When tetragonal Sn4PtRh3Ca2 [#115] is calculated with r2SCAN, the volume of the unit cell (10 atoms) is 213.8 Å³.
We ran PBE on tetragonal Fe3RuPr4Si4 [#115] and found that its volume of the unit cell (12 atoms) is 238.9 Å³.
We ran PET-OMat-S (machine-learned potential) on rhombohedral Li2NaP [#160] and found that its volume of the unit cell (hexagonal axes) is 235.6 Å³ and its number of atoms in the cell is 12.
We ran SevenNet-0 (machine-learned potential) on 211 MAX phase AlTi2C and found that its volume of the unit cell is 111.7 Å³ and its number of atoms in the cell is 8.